First-principles data

When LiAgPb$_2$Cl$_6$ (space group R3) is calculated with GGA-PBEsol, the cell volume V (hexagonal axes) is 767.6 Å³, the number of atoms in the cell is 30 and the volume per atom is 25.59 Å³.